Zn2Ca (P6_3/mmc, #194) was studied in DFT-r2SCAN, where its states at the Fermi level per eV per atom of its element (Ca 3d) equals 0.54 and its states at the Fermi level per eV per atom of its element (Zn 3d) equals 0.007.
ordered LaPd2In0.5Ga1.5 (P-4m2, #115) was studied in DFT-r2SCAN, where its states at the Fermi level per eV per atom of its element (Ga 4p) equals 0.71.
Within DFT-r2SCAN, AlGa2Ca2 (C2/m, #12) is found to have a states at the Fermi level per eV per atom of its element (Ca 3d) of 0.32, a states at the Fermi level per eV per atom of its element (Ga 4s) of 0.026, a states at the Fermi level per eV per atom of its element (Ga 4p) of 0.51 and a states at the Fermi level per eV per atom of its element (Al 3p) of 0.18.
ordered Hf3In0.25Al0.75 (P4/mmm, #123) was studied in DFT-r2SCAN, where its states at the Fermi level per eV per atom of its element (Hf 5d) equals 0.83, its states at the Fermi level per eV per atom of its element (In 5s) equals 0.020, its states at the Fermi level per eV per atom of its element (In 5p) equals 0.26 and its states at the Fermi level per eV per atom of its element (Al 3p) equals 0.24.
PdMnSc2 (P4/mmm, #123) was studied in DFT-r2SCAN, where its states at the Fermi level per eV per atom of its element (Sc 3d) equals 0.80, its states at the Fermi level per eV per atom of its element (Mn 3d) equals 0.67 and its states at the Fermi level per eV per atom of its element (Pd 4d) equals 0.15.
Within DFT-r2SCAN, CaRhSb2 (P4/nmm) is found to have a states at the Fermi level per eV per atom of its element (Ca 3d) of 0.35, a states at the Fermi level per eV per atom of its element (Rh 4d) of 0.80, a states at the Fermi level per eV per atom of its element (Sb 5s) of 0.027 and a states at the Fermi level per eV per atom of its element (Sb 5p) of 0.46.
RbPTeSe3 (C2/m, #12) was studied in r²SCAN+rVV10, where its states at the Fermi level per eV per atom of its element (P 3p) equals 0.019, its states at the Fermi level per eV per atom of its element (Te 5s) equals 0.014, its states at the Fermi level per eV per atom of its element (Te 5p) equals 0.89 and its states at the Fermi level per eV per atom of its element (Se 4p) equals 0.28.
Within DFT-r2SCAN, Co4Hf3Sc (Pmmm, #47) is found to have a states at the Fermi level per eV per atom of its element (Sc 3d) of 0.32, a states at the Fermi level per eV per atom of its element (Hf 5d) of 0.45 and a states at the Fermi level per eV per atom of its element (Co 3d) of 0.16.
Ir9La2B6 (P6/mmm, #191) was studied in DFT-r2SCAN, where its states at the Fermi level per eV per atom of its element (La 5d) equals 0.35, its states at the Fermi level per eV per atom of its element (La 4f) equals 0.041, its states at the Fermi level per eV per atom of its element (Ir 5d) equals 0.18 and its states at the Fermi level per eV per atom of its element (B 2p) equals 0.12.
Within DFT-r2SCAN, Pd5Nb (R32, #155) is found to have a states at the Fermi level per eV per atom of its element (Nb 4d) of 2.02 and a states at the Fermi level per eV per atom of its element (Pd 4d) of 0.54.
Within DFT-r2SCAN, Y3Ag4Zn2 (Amm2) is found to have a states at the Fermi level per eV per atom of its element (Y 4d) of 1.19, a states at the Fermi level per eV per atom of its element (Ag 4d) of 0.048 and a states at the Fermi level per eV per atom of its element (Zn 3d) of 0.008.
Within DFT-r2SCAN, Zn7Ir3 (C2/m, #12) is found to have a states at the Fermi level per eV per atom of its element (Ir 5d) of 0.39 and a states at the Fermi level per eV per atom of its element (Zn 3d) of 0.008.
Ga2InTe4 (I-42m, #121) was studied in r²SCAN+rVV10, where its states at the Fermi level per eV per atom of its element (In 5s) equals 0.034, its states at the Fermi level per eV per atom of its element (In 5p) equals 0.076, its states at the Fermi level per eV per atom of its element (Ga 4s) equals 0.36, its states at the Fermi level per eV per atom of its element (Ga 4p) equals 0.17, its states at the Fermi level per eV per atom of its element (Te 5s) equals 0.034 and its states at the Fermi level per eV per atom of its element (Te 5p) equals 0.25.
Within DFT-r2SCAN, Al5Mg3 (P6_3/mmc, #194) is found to have a states at the Fermi level per eV per atom of its element (Al 3p) of 0.27.
Ga6PtPdBa2 (R-3m, #166) was studied in DFT-r2SCAN, where its states at the Fermi level per eV per atom of its element (Ba 5d) equals 0.23, its states at the Fermi level per eV per atom of its element (Pd 4d) equals 0.11, its states at the Fermi level per eV per atom of its element (Pt 5d) equals 0.20, its states at the Fermi level per eV per atom of its element (Ga 4s) equals 0.048 and its states at the Fermi level per eV per atom of its element (Ga 4p) equals 0.17.
Within r²SCAN+rVV10, Ca2As (Fm-3m, #225) is found to have a states at the Fermi level per eV per atom of its element (Ca 3d) of 0.45, a states at the Fermi level per eV per atom of its element (As 4s) of 0.023 and a states at the Fermi level per eV per atom of its element (As 4p) of 0.056.
Ag3Pt (C2/m, #12) was studied in DFT-r2SCAN, where its states at the Fermi level per eV per atom of its element (Pt 5d) equals 0.41 and its states at the Fermi level per eV per atom of its element (Ag 4d) equals 0.054.
Cu4PtPd5 (P4/mmm, #123) was studied in DFT-r2SCAN, where its states at the Fermi level per eV per atom of its element (Pd 4d) equals 0.80, its states at the Fermi level per eV per atom of its element (Pt 5d) equals 1.63 and its states at the Fermi level per eV per atom of its element (Cu 3d) equals 0.29.
Within DFT-r2SCAN, VNbSi4 (P2, #3) is found to have a states at the Fermi level per eV per atom of its element (Nb 4d) of 0.76, a states at the Fermi level per eV per atom of its element (V 3d) of 1.28 and a states at the Fermi level per eV per atom of its element (Si 3p) of 0.10.
WRu2P (P4/mmm) was studied in DFT-r2SCAN, where its states at the Fermi level per eV per atom of its element (W 5d) equals 0.58, its states at the Fermi level per eV per atom of its element (Ru 4d) equals 0.34 and its states at the Fermi level per eV per atom of its element (P 3p) equals 0.11.
Pt3AlSi5 (C2/c) was studied in DFT-r2SCAN, where its states at the Fermi level per eV per atom of its element (Pt 5d) equals 0.060, its states at the Fermi level per eV per atom of its element (Al 3p) equals 0.10 and its states at the Fermi level per eV per atom of its element (Si 3p) equals 0.13.
CoPt5Sb (P4/mmm) was studied in DFT-r2SCAN, where its states at the Fermi level per eV per atom of its element (Co 3d) equals 0.45, its states at the Fermi level per eV per atom of its element (Pt 5d) equals 0.41, its states at the Fermi level per eV per atom of its element (Sb 5s) equals 0.036 and its states at the Fermi level per eV per atom of its element (Sb 5p) equals 0.25.
Within r²SCAN+rVV10, VNi2Te3 (P2_1/m, #11) is found to have a states at the Fermi level per eV per atom of its element (Ni 3d) of 0.51, a states at the Fermi level per eV per atom of its element (V 3d) of 0.45, a states at the Fermi level per eV per atom of its element (Te 5s) of 0.006 and a states at the Fermi level per eV per atom of its element (Te 5p) of 0.29.
Within DFT-r2SCAN, AgY2O2 (I4/mmm, #139) is found to have a states at the Fermi level per eV per atom of its element (Ag 4d) of 0.015, a states at the Fermi level per eV per atom of its element (Y 4d) of 0.25 and a states at the Fermi level per eV per atom of its element (O 2p) of 0.018.
La2Mg2Sb3 (C2/m) was studied in r²SCAN+rVV10, where its states at the Fermi level per eV per atom of its element (La 5d) equals 1.47, its states at the Fermi level per eV per atom of its element (La 4f) equals 0.094, its states at the Fermi level per eV per atom of its element (Sb 5s) equals 0.012 and its states at the Fermi level per eV per atom of its element (Sb 5p) equals 0.12.
Within DFT-r2SCAN, AuAg2Ca3 (P4/mmm, #123) is found to have a states at the Fermi level per eV per atom of its element (Ca 3d) of 0.81, a states at the Fermi level per eV per atom of its element (Ag 4d) of 0.030 and a states at the Fermi level per eV per atom of its element (Au 5d) of 0.051.
GaAg2GeSe4 (I-4, #82) was studied in r²SCAN+rVV10, where its states at the Fermi level per eV per atom of its element (Ag 4d) equals 0.095, its states at the Fermi level per eV per atom of its element (Ga 4s) equals 0.052, its states at the Fermi level per eV per atom of its element (Ga 4p) equals 0.13, its states at the Fermi level per eV per atom of its element (Ge 4s) equals 0.89, its states at the Fermi level per eV per atom of its element (Ge 4p) equals 0.036 and its states at the Fermi level per eV per atom of its element (Se 4p) equals 0.61.
Within DFT-r2SCAN, AlGaCu4TiSc (P4/mmm, #123) is found to have a states at the Fermi level per eV per atom of its element (Sc 3d) of 0.39, a states at the Fermi level per eV per atom of its element (Ti 3d) of 0.68, a states at the Fermi level per eV per atom of its element (Cu 3d) of 0.063, a states at the Fermi level per eV per atom of its element (Ga 4s) of 0.012, a states at the Fermi level per eV per atom of its element (Ga 4p) of 0.18 and a states at the Fermi level per eV per atom of its element (Al 3p) of 0.16.
Cu6Pd12Cr (R-3, #148) was studied in DFT-r2SCAN, where its states at the Fermi level per eV per atom of its element (Cr 3d) equals 2.19, its states at the Fermi level per eV per atom of its element (Pd 4d) equals 1.16 and its states at the Fermi level per eV per atom of its element (Cu 3d) equals 0.31.
Ir3Sc5 (C2/m, #12) was studied in DFT-r2SCAN, where its states at the Fermi level per eV per atom of its element (Sc 3d) equals 0.71 and its states at the Fermi level per eV per atom of its element (Ir 5d) equals 0.17.
Within DFT-r2SCAN, PdLa2Sr (Cmcm, #63) is found to have a states at the Fermi level per eV per atom of its element (Sr 4d) of 0.51, a states at the Fermi level per eV per atom of its element (La 5d) of 1.14, a states at the Fermi level per eV per atom of its element (La 4f) of 0.088 and a states at the Fermi level per eV per atom of its element (Pd 4d) of 0.088.
Rh4NiY2P3 (P-4m2, #115) was studied in DFT-r2SCAN, where its states at the Fermi level per eV per atom of its element (Y 4d) equals 0.41, its states at the Fermi level per eV per atom of its element (Ni 3d) equals 1.38, its states at the Fermi level per eV per atom of its element (Rh 4d) equals 0.53 and its states at the Fermi level per eV per atom of its element (P 3p) equals 0.22.